We ran revPBE on BaSm2CuO5 (Pnma) (remark: 4f moments left out) and found that its spin magnetic moment of Cu is 0.54 μB.